Computed values

Sn5Se6 in C2/m; the Boltzmann equation for a metal (on r2SCAN's electron-phonon coupling, with PBEsol's spin-orbit correction); mean free path of electrons at 300 K in r2SCAN, with any correction for spin-orbit coupling: 2.5 nm; phonon-limited resistivity at 300 K in r2SCAN, with any correction for spin-orbit coupling: 152.45 μΩ cm; resistivity at 300 K of a square wire 8 nm wide in r2SCAN, with any correction for spin-orbit coupling: 165.8 μΩ cm; Drude lifetime of the electrons at 300 K in r2SCAN, with any correction for spin-orbit coupling: 4.5 fs; ratio of the highest to the lowest resistivity by direction: 1.48; phonon-limited resistivity at 300 K along the best direction: 125.32 μΩ cm
Ca2NiRhSn2 in Pmc21; the Boltzmann equation for a metal (on r2SCAN's electron-phonon coupling, with PBEsol's spin-orbit correction); mean free path of electrons at 300 K in r2SCAN, with any correction for spin-orbit coupling: 5.1 nm; phonon-limited resistivity at 300 K: 46.35 μΩ cm; resistivity at 300 K of a square wire 8 nm wide in r2SCAN, with any correction for spin-orbit coupling: 39.6 μΩ cm; Drude lifetime of the electrons at 300 K in r2SCAN, with any correction for spin-orbit coupling: 11.1 fs; ratio of the highest to the lowest resistivity by direction in r2SCAN, with any correction for spin-orbit coupling: 2.58; phonon-limited resistivity at 300 K along the best direction in r2SCAN, with any correction for spin-orbit coupling: 27.81 μΩ cm
H-phase Ti₂AlN; phonons alone in r2SCAN, at 300 K; mean free path of electrons at 300 K in r2SCAN, with any correction for spin-orbit coupling: 8.3 nm; phonon-limited resistivity at 300 K in r2SCAN, with any correction for spin-orbit coupling: 17.93 μΩ cm
HfZr₂C₂ in #15; the Boltzmann equation for a metal (on r2SCAN's electron-phonon coupling, with PBEsol's spin-orbit correction); mean free path of electrons at 300 K in r2SCAN, with any correction for spin-orbit coupling: 5.8 nm; phonon-limited resistivity at 300 K in r2SCAN, with any correction for spin-orbit coupling: 31.45 μΩ cm; resistivity at 300 K of a square wire 8 nm wide in r2SCAN, with any correction for spin-orbit coupling: 38.9 μΩ cm; Drude lifetime of the electrons at 300 K in r2SCAN, with any correction for spin-orbit coupling: 11.6 fs; ratio of the highest to the lowest resistivity by direction in r2SCAN, with any correction for spin-orbit coupling: 1.90; phonon-limited resistivity at 300 K along the best direction in r2SCAN, with any correction for spin-orbit coupling: 26.21 μΩ cm